compound & symmetry & theory & result \\
\hline
Pt2YSb & P63/mmc & PET-OMat-S (machine-learned potential) & bulk modulus B_0 118 GPa \\
NiBa3Ge2O8 & P-3m1 & r2SCAN+U & n-type DOS effective mass 9.5 m₀; effective conduction band density of states (300 K) 7.3e+20 cm⁻³; energy difference from the first conduction band to the next with the same spin 0.07 eV; hole effective mass 5.2 m₀; hole DOS effective mass 10 m₀; N_V (300 K) 8.2e+20 cm⁻³ \\